{"compound": "monoclinic As3Mo2", "space_group": "C2/m", "method": "r2SCAN", "volume [A^3/atom]": 17.4}
{"compound": "orthorhombic NaBF4 (sodium fluoborate)", "space_group": "Pnma", "method": "r2SCAN", "theoretical band gap [eV]": 9.04}
{"compound": "hexagonal AsSr", "space_group": "P-6m2", "system": "wavelength: 633, thickness: 10", "method": "PBEsol", "total solar absorptance of a smooth, flat surface [%]": 62, "daylight transmittance at a film thickness of 10 nm [%]": 48, "width of the energy window where the principal components of Re ε differ in sign [eV]": 0.51, "polarization contrast in reflectance at 633 nm [points]": 48}
{"compound": "Hf2AlNbN4", "space_group": "I-4m2", "method": "r2SCAN+rVV10+SOC", "remark": "doubtful: it includes the strain energy of another functional's geometry", "formation energy [eV per atom]": -1.54}